Simulation summary

Compound; Symmetry; Theory; Remark; Result
PbClI; Pnma, no. 62; r²SCAN+rVV10; doubtful: two programs disagree under rev-vdW-DF2; volume of the conventional unit cell (12 atoms) 362.1 Å³
InAt3; C2/m; rVV10; -; "unit cell volume 688.4 Å³; number of formula units Z 4"
VZrGe; I4/mmm, no. 139; PBEsol; -; "unit cell volume 197.5 Å³; number of atoms in the cell 12"
ThOCl; P4/nmm; r2SCAN; -; "conventional cell volume 110.1 Å³; number of formula units Z 2"
Ca2Fe2O5; Pnma; r²SCANh; -; "unit cell volume 442.8 Å³; number of atoms in the cell 36"
Cr₄AlS₈; F4̄3m, no. 216; r2SCAN; -; "cell volume 963.0 Å³; number of formula units Z 4; volume per atom 18.52 Å³"
C₂Si₃; C2/m, no. 12; PBEsol; -; "conventional cell volume 242.2 Å³; number of atoms in the cell 20"
BaSeS; Cc, no. 9; PBE; -; "unit cell volume (Z = 4) 384.0 Å³; volume per atom 32.00 Å³"
SnMn₂S₄; Cmmm, no. 65; HSE06; -; conventional cell volume (Z = 2) 286.3 Å³
Ag2BeSiS4; I-4; HSE06; -; "unit cell volume 307.0 Å³; number of atoms in the cell 16; volume per atom 19.19 Å³"
MnCa₂N₂; C2/m, no. 12; MACE-MPA-0 (machine-learned potential); not the ground state; "cell volume V (Z = 4) 306.6 Å³; volume per atom 15.33 Å³"
Pd5Zn2As; Pbam; r2SCAN; -; "unit cell volume 234.1 Å³; number of formula units Z 2; volume per atom 14.63 Å³"
SnHfSe₄; Cm, no. 8; HSE06+D3(BJ); -; unit cell volume (12 atoms) 292.9 Å³
YCu3O6; C2/c; r2SCAN; -; unit cell volume (Z = 8) 904.0 Å³
BiDyK₂Te₄; P2/m, no. 10; r²SCAN+rVV10; -; "cell volume V 285.0 Å³; number of formula units Z 1"
cubic PtBaAs; -; r2SCAN; -; "conventional cell volume 309.4 Å³; number of formula units Z 4"